DFT results

With GFN1-xTB (tight binding), we obtain for HfGeSi4N8 in Pm, No. 6 a cell volume V (Z = 1) of 170.5 Å³. Calculations on YNiSb in F-43m with r2SCAN+rVV10 yield a unit-cell volume of 250.8 Å³, a number of formula units Z of 4 and a volume per atom of 20.90 Å³.